{"compound": "intermetallic Nb₃Cr", "space_group": "No. 12", "method": "DFT (PBEsol)", "cell volume per atom [Å³ per atom]": 16.0}